NaCuMnS2 [P3m1]
functional: r2SCAN+rVV10
unit cell volume (Z = 1): 89.45 Å³

Ge3C2S2 [P3, trigonal]
functional: r2SCAN meta-GGA
unit cell volume: 273.0 Å³
number of atoms in the cell: 14

AgSe [C2/c, monoclinic]
functional: PET-OMAD-S (machine-learned potential)
remark: doubtful: it relaxed to a cell whose proportions differ from the given one's by over 8%
unit cell volume (8 atoms): 156.3 Å³
volume per atom: 19.54 Å³

fcc iridium
functional: DFT (PBEsol)
unit cell volume (4 atoms): 56.38 Å³

Ba2ScSnO6 [Fm-3m, cubic]
functional: DFT-LDA
unit cell volume (40 atoms): 549.8 Å³

Ba2AgAuO4 [C2/m, monoclinic]
functional: DFT (PBEsol)
unit cell volume: 278.0 Å³
number of atoms in the cell: 16

Mg3ZnO4 [Imm2, orthorhombic]
functional: optPBE-vdW
unit cell volume (16 atoms): 183.5 Å³

BaRh3Cd2 [P6/mmm, hexagonal]
functional: DFT (PBEsol)
unit cell volume: 119.3 Å³
number of formula units Z: 1

Sr2InN [Cmcm, orthorhombic]
functional: r2SCAN meta-GGA
unit cell volume (Z = 4): 417.8 Å³

CeTi2O6 [C2/m]
functional: r2SCAN+rVV10
unit cell volume: 221.8 Å³
number of atoms in the cell: 18

In3AlO6 [Cm]
functional: r2SCAN+D4
unit cell volume: 240.3 Å³
number of atoms in the cell: 20

CdSiCTe [P3m1, trigonal]
functional: DFT (PBEsol)
unit cell volume: 87.23 Å³
number of atoms in the cell: 4